compound; symmetry; theory; mean atomic volume [A^3/atom]
MgTi6N3; R-3m; r2SCAN meta-GGA; 13.2